Simulation summary

Within WC, AlAs (Cmcm) is found to have a volume of the unit cell (8 atoms) of 145.7 Å³.
Within DFT-r2SCAN, β-Sn3N4 (P63/m) is found to have a unit cell volume of 233.1 Å³ and a number of formula units Z of 2.
Within HSE06+D3, MgO (Fm-3m) is found to have a volume of the unit cell of 71.52 Å³ and a number of formula units Z of 4.
Within PW91, Ta2RuN3 (P-6) is found to have a volume of the unit cell (6 atoms) of 69.07 Å³.
Within r2SCANh, BaCa2Bi2 (P-3m1) is found to have a unit cell volume of 203.9 Å³ and a number of atoms in the cell of 5.
Within r2SCAN+rVV10, RbCsTe (Pnma) is found to have a conventional cell volume (Z = 4) of 571.3 Å³.
Within MS-B86bl, GaCuLaSr (F-43m) is found to have a conventional cell volume (16 atoms) of 426.8 Å³.
ZnCd3Se2STe (Pm) was studied in Stillinger-Weber (force field), where its volume of the conventional unit cell (8 atoms) equals 216.3 Å³ and its volume per atom equals 27.04 Å³.
Within r2SCANh, Cu2ZnSnS4 (I-42m) is found to have a unit cell volume (16 atoms) of 317.0 Å³ and a volume per atom of 19.81 Å³.
Sc2CoGe6 (Cmce) was studied in DFT-r2SCAN, where its conventional cell volume (Z = 8) equals 1253 Å³.
Within DFT-PBEsol, NiCoSe4 (P21/c) is found to have a volume of the unit cell (12 atoms) of 193.3 Å³ and a volume per atom of 16.11 Å³.
RhLaSrO4 (I4mm) was studied in DFT-r2SCAN, where its unit cell volume equals 194.3 Å³ and its number of formula units Z equals 2.
Within DFT-r2SCAN, CuPdTa4 (P4/mmm) is found to have a unit-cell volume of 98.61 Å³ and a number of formula units Z of 1.
Within DFT (LDA), CdO (Fm-3m) is found to have a volume of the unit cell (8 atoms) of 100.5 Å³.
Pt2S2SeTe (C2/m) was studied in r2SCAN+D3(BJ), where its conventional cell volume (24 atoms) equals 522.6 Å³ and its volume per atom equals 21.77 Å³.
TiAlCaN3 (Cmcm) was studied in DFT-HSE06, where its cell volume V (24 atoms) equals 295.2 Å³.
FeCuI2Cl2 (C2) was studied in r2SCAN+U+rVV10, where its unit cell volume (12 atoms) equals 362.9 Å³.
Si4SSe7 (C2) was studied in DFT-PBE, where its cell volume (24 atoms) equals 646.9 Å³.
Mo4W2C5Si (P3m1) was studied in PET-OMat-S (machine-learned potential), where its volume of the unit cell equals 134.0 Å³ and its number of formula units Z equals 1.
Ti2V2Co (I4/mmm) was studied in DFT-r2SCAN, where its unit cell volume equals 139.1 Å³, its number of formula units Z equals 2 and its volume per atom equals 13.91 Å³.
Within r2SCAN+U, double perovskite NbFeSr2O6 (I4/m) is found to have a unit-cell volume of 250.6 Å³, a number of atoms in the cell of 20 and a volume per atom of 12.53 Å³.
Within DFT-r2SCAN, Y2Ge3 (Immm) is found to have a cell volume of 218.0 Å³, a number of formula units Z of 2 and a volume per atom of 21.80 Å³.
ZnZr2 (I4/mcm) was studied in DFT-r2SCAN, where its volume of the conventional unit cell (Z = 4) equals 239.8 Å³ and its volume per atom equals 19.98 Å³.
ZnCu2SiS3Se (Cm) was studied in PET-MAD-S 1.6+D3(BJ) (machine-learned potential), where its volume of the conventional unit cell equals 293.3 Å³ and its number of formula units Z equals 2.